Computed values

orthorhombic Ni₂Si(001)/cubic YNiSb(110) interface by r2SCAN+rVV10 (remark: this method failed a lab check: work of separation) → work per unit area to separate the interface into two free surfaces 2.85 J m⁻²
Ga₄BeLiAs₅ [I4̄, No. 82] by HSE06 → calculated lowest direct bandgap 1.74 eV, calculated Eg^SOC 1.65 eV